DFT results

Formula & Symmetry & Method & Result \\
\hline
SnZn$_{2}$SiSb$_{2}$P$_{2}$ & P1, No. 1 & DFT-PBEsol & cell volume 194.4 Å³; number of atoms in the cell 8 \\
CuGaPb2 & I4/mcm & DFT (r2SCAN) & cell volume 726.4 Å³; number of formula units Z 8 \\
strontium dioxide & Pna2$_{1}$, No. 33 & CAM-B3LYP & cell volume (Z = 4) 179.2 Å³ \\
YNa$_{2}$Ba & P4/mmm, No. 123 & DFT-PBEsol & cell volume (Z = 1) 152.5 Å³ \\
ZnIrSr$_{2}$ & R3m, No. 160 & r2SCAN+rVV10+SOC & cell volume (hexagonal axes, Z = 3) 384.0 Å³ \\
Ti4WSb & Cmmm & DFT (r2SCAN) & cell volume (Z = 2) 205.2 Å³ \\
Be$_{12}$W & I4/mmm, No. 139 & DFT (r2SCAN) & cell volume 217.1 Å³; number of atoms in the cell 26 \\
PbZr$_{3}$ & P6$_{3}$/mmc, No. 194 & DFT (r2SCAN) & cell volume 183.1 Å³; number of formula units Z 2; volume per atom 22.89 Å³ \\
MoGeSi & Cmcm, No. 63 & DFT (LDA) & cell volume (12 atoms) 166.4 Å³ \\
Ir$_{3}$ZrMg$_{2}$ & Cmmm, No. 65 & DFT (r2SCAN) & cell volume (24 atoms) 378.0 Å³ \\
MgZnCd2Te4 & Pm & DFT (LDA) & cell volume 254.2 Å³; number of formula units Z 1 \\
Bi$_{3}$SnIn$_{4}$Au$_{4}$ & Pm, No. 6 & DFT-PBEsol & cell volume (12 atoms) 303.6 Å³; volume per atom 25.30 Å³ \\